First-principles data

Q: What does r2SCAN meta-GGA give for orthorhombic Ni4PdPt5 (Pmmm, orthorhombic)?
A: The ΔHf is -0.11 eV per atom.

Task: estimate the HSE06 hybrid DFT result for fergusonite LaNbO4 (C2/c, monoclinic).
Answer: ΔHf -3.27 eV per atom

Q: What does DFT (PBEsol) give for CaAg6Si2 (P4/mmm)?
A: The ΔHf is -0.18 eV per atom.

Q: What does r²SCAN+SOC give for Hf2TaC3 (I4/mmm)?
A: The ΔHf is -1.03 eV per atom.

Q: What does DFT (PBEsol) give for hexagonal NiCu15 (P-6m2, hexagonal)?
A: The ΔHf is 0.02 eV per atom.

Task: estimate the MS2 result for TaSn3S8 (P-3m1) (remark: doubtful: it includes the strain energy of another functional's geometry).
Answer: ΔHf -0.60 eV per atom

Task: estimate the MACE-MPA-0 (machine-learned potential) result for tetragonal V2CrIr2CuGa2 (P-4m2, tetragonal).
Answer: ΔHf -0.30 eV per atom

Task: estimate the r2SCAN meta-GGA result for orthorhombic CsReO4 (Pnma, orthorhombic).
Answer: ΔHf -2.06 eV per atom
Experiment gives it a formation enthalpy of -1076 kJ/mol (298 K).

Q: What does vdW-DF-C09 give for monoclinic ScGaAu2O6 (P2/m, monoclinic) (remark: doubtful: it includes the strain energy of another functional's geometry)?
A: The ΔHf is -1.49 eV per atom.

Q: What does r2SCAN meta-GGA give for monoclinic NaBa4F10 (C2/m, monoclinic)?
A: The ΔHf is -3.73 eV per atom.

Task: estimate the r2SCAN meta-GGA result for tetragonal VW2B2 (P4/mbm, tetragonal).
Answer: ΔHf -0.56 eV per atom

Task: estimate the r2SCAN meta-GGA result for tetragonal Rh3As2 (P-4m2, tetragonal).
Answer: ΔHf -0.48 eV per atom

Q: What does r2SCAN meta-GGA give for monoclinic Mg6SeSTe4 (C2/m, monoclinic)?
A: The ΔHf is -1.13 eV per atom.

Task: estimate the r2SCAN meta-GGA result for trigonal Ti7Hg3C6 (P-3m1, trigonal).
Answer: ΔHf -0.78 eV per atom

Q: What does r²SCAN+U+rVV10 give for monoclinic KAgCoBr5 (C2/c, monoclinic)?
A: The ΔHf is -0.84 eV per atom.

Q: What does r²SCAN+rVV10 give for SbO(SO4)F (P21/c)?
A: The ΔHf is -1.53 eV per atom.